{"formula": "MnFe2F8", "sg": "Cmmm", "xc": "r²SCAN+U", "bulk modulus [GPa]": 80}
{"formula": "SrCa3Ti4O12", "sg": "Pm", "xc": "DFT (r2SCAN)", "bulk modulus [GPa]": 161}